crystal; symmetry; functional; mean interband ε″ (800–2500 nm)
W4LaO12; Im-3m; r2SCAN+U; 2.8